Simulation summary

HSE06 + SOC gives Mo2Se3S [P3m1] an a-axis electrical conductivity per relaxation time σ/τ of the undoped material at 600 K of 8.4e-05 ×10¹⁸ per Ω m s, an a-axis electrical conductivity per relaxation time σ/τ of the undoped material at 900 K of 0.0072 ×10¹⁸ per Ω m s, an intrinsic electrical conductivity in the c direction divided by the relaxation time at 600 K of 1.6e-05 ×10¹⁸ per Ω m s and an intrinsic electrical conductivity in the c direction divided by the relaxation time at 900 K of 0.0015 ×10¹⁸ per Ω m s.